When Tl2Au4S3 in Pmmn is calculated with HSE06, the unit cell volume (18 atoms) is 462.8 Å³ and the volume per atom is 25.71 Å³. When trigonal As3 B1 In2 in P3m1 is calculated with PBE, the unit cell volume is 145.8 Å³ and the number of formula units Z is 1. We ran r2SCAN on cubic Ga1 Mg1 Pd2 in Fm-3m and found that its unit-cell volume is 238.2 Å³, its number of atoms in the cell is 16 and its volume per atom is 14.89 Å³. When tetragonal Ag2 Y3 Zn1 in P4/mmm is calculated with r2SCAN, the cell volume (6 atoms) is 140.4 Å³. We ran PBE on HfN in P63/mmc and found that its unit-cell volume (4 atoms) is 47.13 Å³. When tetragonal Co1 Ir1 Pt8 in P4/m is calculated with HSE06 (remark: doubtful), the unit cell volume is 148.5 Å³ and the number of formula units Z is 1. When tetragonal Be2 Ru1 in I4/mmm is calculated with r2SCAN, the conventional cell volume is 59.88 Å³ and the number of formula units Z is 2. When orthorhombic As3 S1 Sc4 in Cmmm is calculated with PET-OMAD-S (machine-learned potential), the volume of the unit cell (16 atoms) is 306.9 Å³ and the volume per atom is 19.18 Å³. We ran PBE on hexagonal Au1 Hg1 in P6_3/mmc and found that its unit-cell volume is 95.92 Å³, its number of atoms in the cell is 4 and its volume per atom is 23.98 Å³. We ran r2SCAN+rVV10 on triclinic C10H19NO6 in P1 and found that its unit cell volume (36 atoms) is 268.6 Å³ and its volume per atom is 7.460 Å³. When orthorhombic O4 S3 Y4 in Amm2 is calculated with r2SCAN, the volume of the unit cell (Z = 2) is 372.0 Å³. We ran r2SCAN on orthorhombic As2 Cs1 Na5 in Immm and found that its unit cell volume is 531.9 Å³, its number of formula units Z is 2 and its volume per atom is 33.24 Å³.